According to r2SCAN, infinite-layer LaNiO2 has a net magnetic moment of 0.00 μB/formula unit.
At the r2SCAN level, Fe2B2O5 (P-1) shows a net magnetic moment of 0.00 μB/formula unit.
At the r2SCAN level, Tc2NCl5 (Cmcm) (remark: the magnetic order is undecided) shows a net magnetic moment of 2.0 μB/formula unit.
According to HSE06, Pb2MgO5 (Cmcm) has a net magnetic moment of 0.00 μB/formula unit.
According to r2SCAN+rVV10, Zr5InB8Sb (P3m1) has a net magnetic moment of 0.00 μB/formula unit.
At the r2SCAN+rVV10 level, CuAl2Cl7 (C2) shows a net magnetic moment of 0.00 μB/formula unit.
At the r2SCAN level, KCr4Mn3O12 (Im-3) (remark: another spin order may be lower) shows a net magnetic moment of 21.98 μB/formula unit.
At the SOGGA level, Na3PuO4 (Fmmm) (remark: another spin order may be lower) shows a net magnetic moment of 3.00 μB/formula unit.
According to r2SCAN+rVV10, rocksalt LiBr has a net magnetic moment of 0.00 μB/formula unit.
At the r2SCAN level, Mg6Cd2Ti4O7 (P-3m1) shows a net magnetic moment of 0.00 μB/formula unit.
At the r2SCAN level, Y2MgCu2 (P4/mbm) shows a net magnetic moment of 0.00 μB/formula unit.
At the r2SCAN level, Y2C3Se (C2/m) shows a net magnetic moment of 0.00 μB/formula unit.
At the r2SCAN+rVV10 level, HfVS2Se2 (C2/m) (remark: another spin order may be lower) shows a net magnetic moment of 1.05 μB/formula unit.
At the r2SCAN level, CoGaGe2 (R-3m) shows a net magnetic moment of 0.00 μB/formula unit.
According to r2SCAN+U, InGaVF6 (P312) has a net magnetic moment of 0.00 μB/formula unit.
At the r2SCAN level, KCu3O4 (Cmmm) shows a net magnetic moment of 0.00 μB/formula unit.
According to r2SCAN+rVV10, Hg3Au2S4 (P-1) has a net magnetic moment of 0.00 μB/formula unit.
At the r2SCAN level, Y4Ge3 (I-43d) shows a net magnetic moment of 0.00 μB/formula unit.
At the r2SCAN level, V6Mo2Mn (C2/m) shows a net magnetic moment of 0.00 μB/formula unit.
According to PBE, NaFeCrF6 (P1) has a net magnetic moment of 1.00 μB/formula unit.
At the r2SCAN+rVV10 level, CdPtTe2Cl2 (P-3m1) shows a net magnetic moment of 0.00 μB/formula unit.
At the r2SCAN level, Cr2NiRh6 (C2/m) shows a net magnetic moment of 2.06 μB/formula unit.
According to r2SCAN, Ti2In2N (R-3m) has a net magnetic moment of 0.00 μB/formula unit.
According to HSE06+D3, LuMgAl3Te3S4 (P-3m1) has a net magnetic moment of 0.00 μB/formula unit.
According to PBE, Ni3Au5 (P4mm) (remark: another spin order may be lower) has a net magnetic moment of 0.90 μB/formula unit.
According to r2SCAN, CaSiF6 (R-3) has a net magnetic moment of 0.00 μB/formula unit.
At the PBEsol+U+D3(BJ) level, Li3CuF6 (R3) shows a net magnetic moment of 2.0 μB/formula unit.
According to r2SCAN+rVV10, RhAgHgGe (F-43m) has a net magnetic moment of 0.00 μB/formula unit.
At the PBEsol level, Cr3NbZr2N6 (P3m1) (remark: another spin order may be lower) shows a net magnetic moment of 6.99 μB/formula unit.
At the r2SCAN level, Sc4In3Ga (P4/mmm) (remark: the magnetic order is undecided) shows a net magnetic moment of 0.00 μB/formula unit.
At the LDA+U level, Sm2CN2O2 (P-3m1) (remark: other calculations of this phase find no net moment) shows a net magnetic moment of 10.00 μB/formula unit.
At the r2SCAN+rVV10 level, Ba2Sr2BeO5 (P212121) shows a net magnetic moment of 0.00 μB/formula unit.